DFT results

Sc4ZrTaCo6 (space group I4/mmm)
functional: SevenNet-0 (machine-learned potential)
ΔE<sub>f</sub>: -0.37 eV/atom

monoclinic TiCrSr<sub>2</sub>O<sub>6</sub> (space group C2/m, monoclinic)
functional: r2SCAN+U
ΔE<sub>f</sub>: -3.05 eV/atom

cubic IrMnZrGe (space group F-43m, cubic)
functional: MACE-MPA-0+D3(BJ) (machine-learned potential)
ΔE<sub>f</sub>: -0.40 eV/atom

monoclinic TaSiN<sub>3</sub> (space group Pc, monoclinic)
functional: r2SCAN meta-GGA
ΔE<sub>f</sub>: -1.23 eV/atom

cubic Pd<sub>4</sub>SrF<sub>12</sub> (space group Im-3, cubic)
functional: r2SCAN meta-GGA
ΔE<sub>f</sub>: -1.91 eV/atom

orthorhombic K<sub>2</sub>P<sub>2</sub>S<sub>6</sub> (space group Immm, orthorhombic)
functional: r2SCAN meta-GGA
ΔE<sub>f</sub>: -0.80 eV/atom

monoclinic AuAsTe (space group Cm, monoclinic)
functional: r2SCAN+rVV10
ΔE<sub>f</sub>: -0.02 eV/atom

Ra2H3Cl (space group P-3m1)
functional: r2SCAN meta-GGA
ΔE<sub>f</sub>: -1.15 eV/atom

triclinic C<sub>15</sub>H<sub>14</sub>N<sub>4</sub>O<sub>4</sub> (space group P-1, triclinic)
functional: r2SCAN+rVV10
ΔE<sub>f</sub>: -0.05 eV/atom

orthorhombic Zn<sub>2</sub>GeO<sub>4</sub> (zinc germanate) (space group Pnma, orthorhombic)
functional: r2SCAN meta-GGA
ΔE<sub>f</sub>: -1.71 eV/atom

tetragonal Ga<sub>2</sub>Rh<sub>3</sub>Nb (space group P4/mmm, tetragonal)
functional: r2SCAN meta-GGA
ΔE<sub>f</sub>: -0.69 eV/atom

monoclinic ordered Sr<sub>2</sub>PBr<sub>0.5</sub>Cl<sub>0.5</sub> (space group P2/m, monoclinic)
functional: r2SCAN+rVV10
ΔE<sub>f</sub>: -1.90 eV/atom

orthorhombic Rh<sub>2</sub>Ca<sub>3</sub>P<sub>3</sub> (space group Cmcm, orthorhombic)
functional: r2SCAN meta-GGA
ΔE<sub>f</sub>: -1.11 eV/atom

cubic SnNb<sub>6</sub>Sb (space group Pm-3, cubic)
functional: r2SCAN meta-GGA
ΔE<sub>f</sub>: -0.30 eV/atom

tetragonal VBaC (space group P4/nmm, tetragonal)
functional: r2SCAN meta-GGA
ΔE<sub>f</sub>: -0.32 eV/atom

monoclinic CeKP<sub>4</sub>O<sub>12</sub> (space group P2<sub>1</sub>/c, monoclinic)
functional: r2SCAN+U
ΔE<sub>f</sub>: -2.76 eV/atom

monoclinic Ca<sub>3</sub>SiSe<sub>5</sub> (space group C2, monoclinic)
functional: r2SCAN meta-GGA
ΔE<sub>f</sub>: -1.63 eV/atom

orthorhombic ordered Hf<sub>0.5</sub>Ti<sub>0.5</sub>TaB<sub>2</sub> (space group Pmm2, orthorhombic)
functional: r2SCAN meta-GGA
ΔE<sub>f</sub>: -0.85 eV/atom

Bi2SnO5 (space group Cmc21)
functional: DFT (PBEsol)
ΔE<sub>f</sub>: -1.35 eV/atom

rhombohedral Al<sub>4</sub>NiRu<sub>2</sub> (space group R-3m, rhombohedral)
functional: MACE-MPA-0 (machine-learned potential)
ΔE<sub>f</sub>: -0.56 eV/atom